First-principles data

tetragonal Cs2RbH3 [I4/mmm] was studied in r2SCAN+rVV10, where its effective mass of electrons in the (001) plane equals 0.52 m_0 and its electron effective mass m_e* along the c direction equals 0.58 m_0.
Within r2SCAN+U+rVV10, rhombohedral TiGeO3 [R-3] is found to have an effective mass of electrons in the (001) plane of 1.9 m_0 and an electron effective mass m_e* along the c direction of 2.4 m_0.
triclinic SiOCl2 [P-1] was studied in r2SCAN+rVV10, where its electron eff. mass (15° off the (100) normal) equals 0.46 m_0, its electron effective mass at 16° from the b axis equals 0.59 m_0 and its electron effective mass at 11° from the normal to the ab plane equals 0.64 m_0.
Within r2SCAN+U, monoclinic CaLaCrSnO6 [Pc] is found to have an electron effective mass along b of 1.1 m_0, an electron effective mass at 9° from the normal to the ab plane of 1.1 m_0 and an electron effective mass at 9° from the a axis of 1.2 m_0.
Within r2SCAN+rVV10, rhombohedral SrAg2MgCl6 [R3] is found to have an effective mass of electrons in the (001) plane of 0.39 m_0 and an electron effective mass m_e* along the c direction of 0.41 m_0.
Cs2WF6 [P-3m1] was studied in r2SCAN+U, where its effective mass of electrons in the (001) plane equals 40 m_0 and its electron effective mass m_e* along the c direction equals 7.9 m_0.
monoclinic FrSeO2F [P21/m] was studied in r²SCAN, where its electron effective mass along a equals 0.57 m_0 and its electron effective mass along b equals 6.0 m_0.
triclinic C18H13N3 [P-1] was studied in r2SCAN+rVV10, where its electron effective mass at 13° from the b axis equals 4.2 m_0, its m_e* at 4° from [10−1] equals 8.8 m_0 and its m_e* at 23° from [101] equals 40 m_0.
triclinic C18H20MnN4O6S2 [P-1] was studied in r2SCAN+rVV10, where its electron effective mass at 14° from the normal to the ab plane equals 2.8 m_0, its electron effective mass at 6° from the b axis equals 5.2 m_0 and its electron eff. mass (5° off the (100) normal) equals 20 m_0.
Within r2SCAN+U+rVV10, monoclinic CoVBr6 [C2/m] is found to have an electron effective mass m_e* at 14° from c of 2.1 m_0, an electron eff. mass (14° off the (100) normal) of 3.9 m_0 and an electron effective mass along b of 15 m_0.
Within r2SCAN+rVV10, tetragonal La5GaSe8 [I-4] is found to have an effective mass of electrons in the (001) plane of 0.75 m_0 and an electron effective mass m_e* along the c direction of 1.0 m_0.
Within r²SCAN, trigonal KOsTeO6 [P312] is found to have an effective mass of electrons in the (001) plane of 1.2 m_0.